Calculated properties

At the r2SCAN meta-GGA level, Sr3Ir2Sn2 [Pbcm] shows a D(EF) with spin-orbit interaction of 0.37 per eV per atom.
According to DFT-LDA, KLiTe [Pnma] has a calculated direct gap Eg,dir of 2.667 eV.